Simulation summary

| Crystal | Symmetry | Functional | Result |
|---|---|---|---|
| Lu2AsTe | R-3m | HSE06 | conventional cell volume (hexagonal axes, 12 atoms) 303.2 Å³ |
| IrNiO₄ | P2/c, No. 13 | PET-OMat-S (machine-learned potential) | volume of the unit cell (12 atoms) 128.5 Å³ |
| NaPd₂ | P6/mmm, No. 191 | r2SCAN | conventional cell volume (Z = 1) 50.61 Å³ |
| Y₂Ir₆B | Fm3̄m, No. 225 | PBEsol | unit cell volume (Z = 4) 541.8 Å³; volume per atom 15.05 Å³ |
| Cs3CuSi4 | P-4m2 | HSE06 | volume of the unit cell (8 atoms) 283.7 Å³ |
| Ti₃MoC₄ | R3̄m, No. 166 | r2SCAN | unit cell volume (hexagonal axes) 243.6 Å³; number of formula units Z 3; volume per atom 10.15 Å³ |
| Mg3CdTe4 | P-4m2 | r2SCAN | cell volume V 273.2 Å³; number of formula units Z 1 |
| SrMg₂TeO₆ | C2/m, No. 12 | r2SCAN | unit cell volume 281.0 Å³; number of formula units Z 2; volume per atom 14.05 Å³ |
| In₄GaScN₆ | Cm, No. 8 | PET-MAD-S 1.6 (machine-learned potential) | unit cell volume (24 atoms) 351.4 Å³; volume per atom 14.64 Å³ |
| PtNiAl | P3m1, No. 156 | PET-OMat-S (machine-learned potential) | cell volume (3 atoms) 40.97 Å³ |
| Y₃HfO₆ | P2₁/m, No. 11 | r2SCAN | cell volume (Z = 2) 262.2 Å³; volume per atom 13.11 Å³ |
| LaY15Si16 | Cmm2 | r2SCAN | unit cell volume 1407 Å³; number of atoms in the cell 64; volume per atom 21.99 Å³ |
| Heusler Ru₂MnGe | - | r2SCAN0 | volume of the conventional unit cell (Z = 4) 212.2 Å³; volume per atom 13.26 Å³ |
| PdTe2 | P-3m1 | WC | unit cell volume 72.44 Å³; number of atoms in the cell 3 |
| CsKAg₂ZrS₄ | P2, No. 3 | r2SCAN+D3(BJ)-ATM | unit cell volume 249.0 Å³; number of formula units Z 1 |
| BaAg₂Sn₂ | Fmmm, No. 69 | r2SCAN+SOC | volume of the conventional unit cell 539.9 Å³; number of formula units Z 4 |